r²SCAN predicts that ScMgSn2 (space group P4/mmm) has a density of 5.61 g cm⁻³, an energy relative to the most stable decomposition products of 62 meV/atom, an energy of cohesion of 3.45 eV per atom and a Fermi-level density of states of 0.54 per eV per atom. r²SCAN predicts that TiHfCN (space group R3m, no. 160) has a density of 9.55 g cm⁻³, an energy of cohesion of 7.35 eV per atom and a Fermi-level density of states of 0.30 per eV per atom. r²SCAN+rVV10 predicts that RbAuTe2 (space group P4/mbm) has a density of 6.38 g cm⁻³, an energy relative to the most stable decomposition products of -20 meV/atom and an energy of cohesion of 2.98 eV per atom. r²SCAN+rVV10 gives HgNi$_3$N (space group Pm$\bar{3}$m, no. 221) a density of 11.63 g cm⁻³, an energy relative to the most stable decomposition products of -54 meV/atom, an energy of cohesion of 4.12 eV per atom and a Fermi-level density of states of 0.48 per eV per atom.